Simulation summary

Compound & Symmetry & System & Method & Remark & Result \\
\hline
ordered CaAs₀.₅P₀.₅ & P6̄m2 & - & r²SCAN+rVV10 & - & electric field gradient Vzz at As 34.3 ×10²¹ V/m²; EFG asymmetry parameter η at the As site 0.00; magnitude of the As quadrupole coupling constant 258 MHz; highest As NQR frequency 129 MHz; electric field gradient Vzz at P 13.0 ×10²¹ V/m²; EFG asymmetry parameter η at the P site 0.00 \\
ZnBeSi₂As₄ & I4̄ & - & HISS & - & theoretical Eg (HISS) 2.04 eV; offset of the lowest direct gap above the band gap calculated with HISS 0.00 eV \\
PdNi₄La₂Ge₃ & P4̄m2 & - & DFT-r2SCAN & - & spectral reflectance R(λ) at 450 nm 42 %; spectral reflectance R(λ) at 550 nm 53 %; spectral reflectance R(λ) at 633 nm 57 %; spectral reflectance R(λ) at 650 nm 57 % \\
CrCaP₂O₇ & P2₁/c & - & r²SCAN+U & - & distance to the convex hull 55 meV per atom; theoretical density 3.34 g/cm3 \\
SnRhMnO₆ & P4₂nm & - & DFT-r2SCAN & - & Curie–Weiss temperature -132 K \\
CaFeP2O7 & P21/c & - & r²SCAN+U & - & density-of-states mass of conduction electrons 14 mₑ; effective density of states in the conduction band at 300 K 1.3e+21 cm^-3; separation between the lowest conduction band and the next one of the same spin 0.05 eV; hole effective mass 19 mₑ; density-of-states mass md* for holes 12 mₑ; 300 K effective density of valence-band states NV 1.1e+21 cm^-3 \\
Ru₂TbB₂ & I4/mmm & - & PET-OMat-S (machine-learned potential) & without LO-TO splitting & top zone-centre optical mode 571 cm^-1 \\
orthorhombic lanthanum hydroxycarbonate & P2₁2₁2₁ & T = 300 K & DFT-r2SCAN & - & median vg of heat-carrying phonons 2.5 km/s \\
Ga₂PdLa & R3̄m & - & DFT-r2SCAN & - & Fermi-level density of states 0.46 per eV per atom \\
Gd₂Ba₃P₄S₁₆ & Pbcn & - & DFT-PBEsol & in its own antiferromagnetic order & magnetization M 0.00 Bohr magnetons per atom \\
Nd₂O₂Se (neodymium oxyselenide) & P3̄m1 & T = 300 K & DFT-r2SCAN & - & cubic anharmonic force as a percentage of the harmonic force at classical thermal displacements 15; 4ph percentage of the scattering rate of heat-carrying modes 5; coherence contribution to lattice thermal conductivity in percent 1 \\
MoTi & Imma & - & DFT-r2SCAN & - & imaginary part of the interband dielectric function at 0.5 eV 116; imaginary part of the interband dielectric function at 0.75 eV 49; imaginary part of the interband dielectric function at 1 eV 34; imaginary part of the interband dielectric function at 1.25 eV 26; imaginary part of the interband dielectric function at 1.5 eV 23; imaginary part of the interband dielectric function at 2 eV 28 \\